orthorhombic Na$_2$ZnF$_5$ [Immm] / r2SCAN / theoretical VBM–CBM gap: 0.00 eV
triclinic Mg$_2$In$_3$Ga$_2$ [P-1] / r2SCAN / bare plasma frequency ω$_{pl}$: 5.88 eV / Fermi-surface rms average of v$_F$: 9.75 ×10⁵ m/s / ρ$_{0λ}$ product: 14.9 ×10⁻¹⁶ Ω m² / plasma frequency along the direction where it is lowest: 4.73 eV / maximum Drude plasma frequency: 6.43 eV / ρλ along the most favorable axis: 13.1 ×10⁻¹⁶ Ω m²
tetragonal HgAl$_2$SnP$_4$ [I-4] / HSE06 / heat of formation: -0.38 eV atom⁻¹
K3Cu2MgF9 [Pmmm] / r2SCAN+U / nearest-neighbour bond length d(Cu–F): 1.94 Å / nearest-neighbour bond length d(Mg–F): 1.94 Å / nearest-neighbour bond length d(K–F): 2.80 Å